Calculated properties

Calculations on orthorhombic ScSn$_{5}$ (space group Cmmm, orthorhombic) with DFT-r2SCAN yield an ε′(633 nm) of -20 and an ε$_{2}$ at 633 nm of 27. Calculations on the (010) surface of MgCd2SSe2 (space group Immm) (11.0 Å film) with DFT-HSE06 yield a calculated E$_{gap}$ of 1.50 eV. With DFT-r2SCAN, we obtain for orthorhombic ZnZrN (space group Pbcm, orthorhombic) a mean atomic volume of 12.8 Å³/atom. Calculations on Ba2BiSbO6 (space group R-3) with DFT-PBEsol yield a calculated E$_{gap}$ of 1.83 eV. Calculations on P-4m2 Ga2AsP(100) [zincblende (110)] on R-3m Bi2Te2Se(0001) with r2SCAN+rVV10 yield a work of interfacial separation of 0.29 J/m^2 and a shortest interfacial contact distance of 3.25 angstrom. With DFT-r2SCAN, we obtain for the (11$\bar{2}$0) surface plane of hexagonal Hf$_{6}$CoGa$_{2}$ (space group P$\bar{6}$2m, hexagonal) (Hf termination above 2 Hf) an electron work function of 3.78 eV. With DFT-PBEsol, we obtain for tetragonal MgY$_{3}$Al$_{2}$ (space group P4/mmm, tetragonal) an elastic stiffness constant C$_{33}$ of 73.49 GPa, an elastic stiffness constant C$_{44}$ of 64.47 GPa, a Poisson's ratio (Voigt–Reuss–Hill average) of 0.253, a v$_{L}$ (polycrystal) of 5.133 km s⁻¹, a polycrystalline transverse sound velocity of 2.950 km s⁻¹ and a Θ$_{D}$ (elastic) of 338.8 K. Calculations on tetragonal ZrIr$_{2}$Zn (space group P4/mmm, tetragonal) ((110)-plane biaxial strain: +1.5%, cell clamped out of plane) with HSE12s yield a calculated E$_{gap}$ of 0.00 eV.